compound, symmetry, theory, result
Ac2GeMoO8, I-4, r2SCAN meta-GGA, convex hull distance ΔE_hull 0.0 meV atom⁻¹; cohesive energy 6.15 eV atom⁻¹; ρ 7.06 g cm⁻³; formation enthalpy with spin-orbit coupling -2.871 eV atom⁻¹
Cs3LiTh2S6, C2/m, r2SCAN+rVV10, convex hull distance ΔE_hull 27 meV atom⁻¹; cohesive energy 4.86 eV atom⁻¹; ρ 4.84 g cm⁻³; formation enthalpy with spin-orbit coupling -1.931 eV atom⁻¹
double perovskite Gd2MgTiO6, -, r2SCAN meta-GGA, convex hull distance ΔE_hull 0.0 meV atom⁻¹; cohesive energy 6.68 eV atom⁻¹; ρ 6.95 g cm⁻³
CuZn2SbSe4, I-42m, r2SCAN+rVV10, convex hull distance ΔE_hull 135 meV atom⁻¹; cohesive energy 3.04 eV atom⁻¹; ρ 5.34 g cm⁻³; formation enthalpy with spin-orbit coupling -0.399 eV atom⁻¹
Cs3LuV2O8, P21/m, r2SCAN meta-GGA, convex hull distance ΔE_hull 0.0 meV atom⁻¹; cohesive energy 5.53 eV atom⁻¹; ρ 5.08 g cm⁻³
Rb3TeF8, I-42m, r2SCAN meta-GGA, convex hull distance ΔE_hull 45 meV atom⁻¹; cohesive energy 3.52 eV atom⁻¹; ρ 4.16 g cm⁻³; formation enthalpy with spin-orbit coupling -2.550 eV atom⁻¹
Rb3NaNp2Se6, C2/m, r2SCAN+rVV10, convex hull distance ΔE_hull 0.0 meV atom⁻¹; cohesive energy 4.08 eV atom⁻¹; ρ 5.48 g cm⁻³; formation enthalpy with spin-orbit coupling -1.606 eV atom⁻¹
KBaCrCl6, P-31c, r2SCAN+U+rVV10, convex hull distance ΔE_hull 79 meV atom⁻¹; ρ 2.79 g cm⁻³